NaPS (space group P2$_1$/m)
functional: optPBE-vdW
cell volume (6 atoms): 136.5 Å³

NbCo2B4 (space group Immm)
functional: PET-OMat-S (machine-learned potential)
cell volume: 119.7 Å³
number of formula units Z: 2